{"compound": "Fr2BaSrF6", "space_group": "Fm-3m", "method": "r²SCAN", "cell volume V (40 atoms) [Å³]": 956.5}
{"compound": "C2 Hf1 Ta3", "space_group": "P-3m1, trigonal", "method": "DFT-LDA", "conventional cell volume (Z = 2) [Å³]": 165.8, "volume per atom [Å³]": 13.82}
{"compound": "Sb1 Te6 Ti3", "space_group": "R-3, rhombohedral", "method": "PET-OMat-S (machine-learned potential)", "cell volume (hexagonal axes) [Å³]": 881.8, "number of formula units Z": 3}
{"compound": "Pb1 S4 Sc2", "space_group": "Pnma, orthorhombic", "method": "r²SCAN+rVV10", "volume of the unit cell [Å³]": 599.8, "number of formula units Z": 4}
{"compound": "N5 Ti8", "space_group": "P-4m2, tetragonal", "method": "GFN1-xTB (tight binding)", "unit cell volume (Z = 1) [Å³]": 146.7, "volume per atom [Å³]": 11.28}
{"compound": "BeHfN2", "space_group": "P3m1", "method": "r²SCAN", "unit cell volume (Z = 1) [Å³]": 41.56, "volume per atom [Å³]": 10.39}
{"compound": "Al1 F3", "space_group": "Cmmm, orthorhombic", "method": "HSE", "unit cell volume (Z = 4) [Å³]": 200.0}
{"compound": "Ta1 Ti2 W3", "space_group": "Amm2, orthorhombic", "method": "r²SCAN+SOC", "volume of the conventional unit cell [Å³]": 196.3, "number of atoms in the cell": 12}